Calculated properties

tetragonal MgMoNi14 [No. 123] was studied in r2SCAN, where its Fermi-level density of states equals 0.94 per eV per atom.
orthorhombic La2RhSe [No. 63] was studied in r²SCAN+rVV10, where its Fermi-level density of states equals 0.77 per eV per atom.